Calculated properties

Calculations on the Li-Ni compound LiNi$_2$ [Imma] with PBEsol+DMFT yield a linear specific heat coefficient γ of 32.13 mJ/(mol K²). With r2SCAN+rVV10, we obtain for La8As5S3 [R-3m] an energy above the hull (EAH) of 2 meV per atom, an E$_{coh}$ of 5.75 eV per atom, a DOS at E$_F$ of 0.34 per eV per atom, an unrenormalised electronic heat capacity coefficient of 13.0 mJ/(mol K²) and a ρ$_{calc}$ of 5.89 g/cm³. With PBEsol+DMFT, we obtain for the calcium cobalt silver germanide CaCoAgGe$_2$ [F222] a linear specific heat coefficient γ of 18.095 mJ/(mol K²). With r2SCAN meta-GGA, we obtain for the strontium aluminum phosphide Sr$_3$Al$_2$P$_4$ [C2/c] a constant-volume heat capacity at 50 K of 53.1 J/(mol K), a constant-volume heat capacity at 100 K of 118.8 J/(mol K), a constant-volume heat capacity at 200 K of 180.9 J/(mol K), a constant-volume heat capacity at 298 K of 202.5 J/(mol K), a constant-volume heat capacity at 600 K of 218.7 J/(mol K) and a constant-volume heat capacity at 1000 K of 222.3 J/(mol K). With r2SCAN meta-GGA, we obtain for La2Pd4Pt2B [I4/mmm] an energy above the hull (EAH) of 6 meV per atom, an E$_{coh}$ of 5.50 eV per atom, a DOS at E$_F$ of 0.48 per eV per atom, an unrenormalised electronic heat capacity coefficient of 10.17 mJ/(mol K²), a ρ$_{calc}$ of 11.61 g/cm³ and a ΔE$_f$ with SOC of -0.839 eV per atom. Calculations on the potassium lithium osmium oxide K$_3$LiOs$_2$O$_9$ [P6$_3$/mmc] with r2SCAN meta-GGA yield an energy above the hull (EAH) of 0.0 meV per atom, an E$_{coh}$ of 4.62 eV per atom, a DOS at E$_F$ of 0.29 per eV per atom, an unrenormalised electronic heat capacity coefficient of 10.2 mJ/(mol K²), a ρ$_{calc}$ of 5.31 g/cm³ and a ΔE$_f$ with SOC of -1.562 eV per atom. Calculations on the Ca-Pt-Sn compound CaPtSn$_2$ [P2$_1$/m] with r2SCAN meta-GGA yield an energy above the hull (EAH) of 43 meV per atom, an E$_{coh}$ of 4.30 eV per atom, a DOS at E$_F$ of 0.39 per eV per atom, an unrenormalised electronic heat capacity coefficient of 3.68 mJ/(mol K²), a ρ$_{calc}$ of 7.94 g/cm³ and a ΔE$_f$ with SOC of -0.718 eV per atom. With r2SCAN meta-GGA, we obtain for Ti2Ru5GaB2 [P4/mbm] an energy above the hull (EAH) of 0.0 meV per atom, an E$_{coh}$ of 6.23 eV per atom, a DOS at E$_F$ of 0.53 per eV per atom, an unrenormalised electronic heat capacity coefficient of 12.5 mJ/(mol K²) and a ρ$_{calc}$ of 9.23 g/cm³.